DFT results

Compound & Symmetry & Theory & Remark & Result \\
\hline
BeGeAsP & I212121 & r2SCAN & signs depend on the cell's orientation & frequency-doubling coefficient d14 -40.0 pm/V \\
Cu2 Mn3 O24 P6 V1 & P1 & r²SCAN+U & - & energy above hull (E_hull) 61 meV per atom; mass density 3.56 g/cm3 \\